Simulation summary

| compound | space group | case | theory | result |
|---|---|---|---|---|
| magnesium metasilicate post-perovskite | - | - | HSE06 | longest distance from Si to its first shell of neighbours 1.800 Å |
| orthorhombic TiCoRhSi | Cmmm | under 10 GPa pressure | r2SCAN | longest distance from Si to its first shell of neighbours 2.861 Å; change in volume -3.872 % |